- Sr₃MoO₆ (R3̄), at 600 K: DFT-r2SCAN median heat-carrier MFP 29 nm, median v_g (heat carriers) 2.7 km/s, median τ of heat-carrying phonons 9.4 ps
- In2TiF6 (C2/m), (010) surface, 3.8 Å film: DFT-HSE06 calculated band gap E_g 3.63 eV
- Pd₁₂GeBi₃ (P4/mmm): DFT-r2SCAN ΔH_f -0.24 eV/atom
- Ge(SeO3)2 (Pa-3), O vacancy, in the growth that favours it most: r2SCAN with HSE06 band edges formation energy (E_F = E_g/2) 1.68 eV
- Ag₆MnF₁₂ (R3̄): DFT-r2SCAN volume 14.5 Å³ per atom
- Sr₃SiCl₂ (Immm): DFT-r2SCAN r2SCAN E_g w/o SOC 0.10 eV
- SbO(AsO₄) (P2₁2₁2₁), Sb-site Fe (Fe_Sb): DFT-HSE06 donor level (+1/0) above E_v 0.41 eV, donor level (+1/0) below E_c 3.56 eV, acceptor level (0/-1) above E_v 1.56 eV, acceptor level (0/-1) below E_c 2.40 eV, double acceptor level (-1/-2) above E_v 2.47 eV, double acceptor level (-1/-2) below E_c 1.50 eV
- K₃Tl₃CdF₈ (R3̄m): DFT-HSE06 calculated band gap E_g 4.79 eV
- Ag₂SiS₃ (Cc), -3% uniaxial strain along [010], other dimensions held: r2SCAN+D3(BJ)-ATM mean electronic dielectric constant ε_∞ 6.356, directionally averaged long-wavelength refractive index 2.521
- Nb₄AlC₃ MAX phase, neutral vacant C site (Va_C), site 2a at 0 0 0, C-rich: DFT-r2SCAN formation energy E_f 0.54 eV
- SrLaIr₄ (F4̄3m): PET-OMat-S (machine-learned potential) lowest zone-center optical phonon frequency (negative if imaginary) 44.46 cm-1
- Nb₇Mo₅ (Cmmm): DFT-r2SCAN absorption cross section per particle volume (C_abs/V) for a small sphere immersed in water, 400 to 700 nm 11 μm²/μm³, absorption cross section per particle volume (C_abs/V) for a small sphere immersed in water, 700 to 1350 nm 3.9 μm²/μm³
- Cu2ZnGeTe3S (Cm), N on S's site: DFT-HSE06 acceptor level (0/-1) above E_v 0.05 eV, acceptor level (0/-1) below E_c 0.44 eV
- CaGa₂As₂O₇ (R32), valence-band holes: r2SCAN + spin-orbit coupling Seebeck coefficient at room temperature and a carrier concentration of 1e+18 cm⁻³ 764 μV K⁻¹, Seebeck coefficient at room temperature and a carrier concentration of 1e+19 cm⁻³ 566 μV K⁻¹, Seebeck coefficient at room temperature and a carrier concentration of 1e+20 cm⁻³ 369 μV K⁻¹, Seebeck coefficient at room temperature and a carrier concentration of 1e+21 cm⁻³ 177 μV K⁻¹
- HfZrBiAs (P6̄m2): DFT-r2SCAN absorption cross section per particle volume (C_abs/V) for a small sphere immersed in water, 400 to 700 nm 11 μm²/μm³, absorption cross section per particle volume (C_abs/V) for a small sphere immersed in water, 700 to 1350 nm 6.1 μm²/μm³
- Cu3AuS2 (P1): r2SCAN + spin-orbit coupling (remark: The undoped crystal's own electrons and holes change the coefficient by 10 μV/K or more up to 10¹⁸ per cm³ at 600 K and up to 10¹⁹ at 900 K, and the second set's often at heavier doping and lower temperature too. Those values, of which some even have their sign reversed, hang on the gap, and on giving electrons and holes the same relaxation time. r2SCAN usually makes a gap too narrow. HSE06 gives these bands a gap of 1.12 eV) undoped electrical conductivity over relaxation time at room temperature 0.00011 ×10¹⁸ per Ω m s, undoped electrical conductivity over relaxation time at 600 K 0.038 ×10¹⁸ per Ω m s, undoped electrical conductivity over relaxation time at 900 K 0.36 ×10¹⁸ per Ω m s